First-principles data

With r2SCAN + SOC, we obtain for electrons in the conduction band of TlBS2 (space group R-3m, no. 166) a (S²σ/τ)_max at T = 300 K of 8.9 ×10¹⁰ W/(m K² s), a (S²σ/τ)_max at T = 600 K of 13 ×10¹⁰ W/(m K² s) and a (S²σ/τ)_max at T = 900 K of 13 ×10¹⁰ W/(m K² s). With HSE06 + SOC, we obtain for electrons in the conduction band of HfP2 (space group Pnma, no. 62) a (S²σ/τ)_max at T = 300 K of 0.33 ×10¹⁰ W/(m K² s), a (S²σ/τ)_max at T = 600 K of 2.6 ×10¹⁰ W/(m K² s) and a (S²σ/τ)_max at T = 900 K of 7.4 ×10¹⁰ W/(m K² s). Calculations on free holes in Rb2Al2Sb2O7 (space group P-3m1, no. 164) with HSE06 + SOC yield a (S²σ/τ)_max at T = 300 K of 13 ×10¹⁰ W/(m K² s), a (S²σ/τ)_max at T = 600 K of 16 ×10¹⁰ W/(m K² s) and a (S²σ/τ)_max at T = 900 K of 19 ×10¹⁰ W/(m K² s). Calculations on free holes in Ca4Mg4Fe3H22 (space group P-43m, no. 215) with r2SCAN + SOC (remark: The holes are so heavy that they may hop rather than move in bands, which the calculation assumes) yield a (S²σ/τ)_max at T = 300 K of 8.4 ×10¹⁰ W/(m K² s), a (S²σ/τ)_max at T = 600 K of 10 ×10¹⁰ W/(m K² s) and a (S²σ/τ)_max at T = 900 K of 12 ×10¹⁰ W/(m K² s).